compound	space group	theory	absolute difference between majority- and minority-spin VBM energies [eV]	opposite-spin conduction band edge above the CBM [eV]
ZnV<sub>2</sub>O<sub>4</sub>	P1	r2SCAN+U	0.13	0.07